DFT results

SrRhAsF (P4/nmm); r2SCAN meta-GGA; magnetisation: 0.055 T; spin polarisation at Fermi level: 34 %
Cl₆LiPuTl (P3̄1c, no. 163); r2SCAN+U; magnetisation: 0.17 T
AsMnPd (Pnma, no. 62); r2SCAN meta-GGA; magnetisation: 0.97 T; spin polarisation at Fermi level: 89 %
Ti5Fe4Co (P4/mmm); r2SCAN meta-GGA; magnetisation: 0.10 T; spin polarisation at Fermi level: 54 %
F₆O₂V₃ (P1̄, no. 2); r2SCAN+U; magnetisation: 0.46 T
Co₆Sc₅Zr (Cmmm, no. 65); r2SCAN meta-GGA; magnetisation: 0.13 T; spin polarisation at Fermi level: 30 %
Lu5Rh3 (P63/mcm); r2SCAN meta-GGA; magnetisation: 0.038 T; spin polarisation at Fermi level: 10 %
Eu2Ge (Pnma); r2SCAN meta-GGA; magnetisation: 1.82 T; spin polarisation at Fermi level: 100 %